CaTi<sub>4</sub>O<sub>9</sub> (space group P4/n, No. 85) by r²SCAN -> volume of the unit cell 340.8 Å³, number of atoms in the cell 28, volume per atom 12.17 Å³
Li<sub>2</sub>TaNbO<sub>6</sub> (space group C2, No. 5) by optB88-vdW -> conventional cell volume (20 atoms) 241.7 Å³, volume per atom 12.09 Å³
Pd<sub>2</sub>Pb<sub>2</sub>Ge (space group Cm, No. 8) by r²SCAN -> conventional cell volume 431.6 Å³, number of formula units Z 4
delafossite PtCoO<sub>2</sub> by PET-OMat-S (machine-learned potential) -> unit cell volume (hexagonal axes, 12 atoms) 125.9 Å³
(SF<sub>3</sub>)(BF<sub>4</sub>) (space group R3m, No. 160) by r²SCAN+rVV10 -> conventional cell volume (hexagonal axes, 27 atoms) 376.9 Å³
RbKSr<sub>2</sub>Bi<sub>2</sub> (space group P4mm, No. 99) by r²SCAN+rVV10 -> cell volume 276.1 Å³, number of formula units Z 1
BaSr<sub>3</sub>Ag<sub>4</sub>In<sub>4</sub> (space group Pm, No. 6) by PBEsol -> unit-cell volume 325.6 Å³, number of formula units Z 1
Ta<sub>3</sub>VS<sub>10</sub> (space group P4mm, No. 99) by SevenNet-0 (machine-learned potential) -> unit cell volume (14 atoms) 463.8 Å³
Y<sub>4</sub>Mg<sub>3</sub>In (space group Im-3m, No. 229) by r²SCAN -> cell volume V 435.0 Å³, number of formula units Z 2
TiNbAlC (space group P-3m1, No. 164) by PBEsol -> unit-cell volume 112.0 Å³, number of formula units Z 2
TiNb2O3 (space group P4/mmm) by r²SCAN -> volume of the unit cell 72.30 Å³, number of atoms in the cell 6
Pb2Mg2SeSTe2 (space group Pm, monoclinic) by HSE06 -> unit-cell volume (8 atoms) 216.7 Å³
Fe<sub>4</sub>Pt<sub>2</sub>Ni (space group I4mm, No. 107) by EAM (force field) (remark: doubtful: it relaxed to a cell whose proportions differ from the given one's by over 8%) -> conventional cell volume 168.1 Å³, number of atoms in the cell 14
InSbS<sub>2</sub> (space group C2/m, No. 12) by PBEsol -> cell volume V 414.8 Å³, number of formula units Z 4
BaBiNpO<sub>2</sub> (space group P1, No. 1) by r²SCAN+rVV10 -> unit cell volume (Z = 4) 511.0 Å³
YScGa<sub>2</sub>N<sub>4</sub> (space group Cm, No. 8) by r²SCAN -> cell volume (16 atoms) 186.0 Å³, volume per atom 11.62 Å³
SrPd<sub>7</sub>ClF<sub>15</sub> (space group R3, No. 146) by r²SCAN0 -> unit cell volume (hexagonal axes, Z = 3) 968.4 Å³
Be<sub>2</sub>Sn<sub>2</sub>AsP<sub>3</sub> (space group C2, No. 5) by r²SCAN -> volume of the unit cell 327.4 Å³, number of atoms in the cell 16
CdHgSeS (space group Cc, No. 9) by HSE06 -> unit cell volume 438.7 Å³, number of formula units Z 4
Y<sub>2</sub>IrNi (space group Amm2, No. 38) by PBEsol -> conventional cell volume (8 atoms) 161.6 Å³
In2AlGaSe6 (space group P-6m2) by PBEsol -> unit-cell volume 243.4 Å³, number of atoms in the cell 10
Hf<sub>6</sub>ZrTiN<sub>2</sub> (space group Fm-3m, No. 225) by r²SCAN -> conventional cell volume 717.7 Å³, number of atoms in the cell 40
CdBe<sub>3</sub>Te<sub>4</sub> (space group P-43m, No. 215) by PBEsol -> cell volume V (8 atoms) 199.6 Å³
Mn3Ru6Sn2Sb (space group P-3m1) by r²SCAN -> unit cell volume 179.4 Å³, number of atoms in the cell 12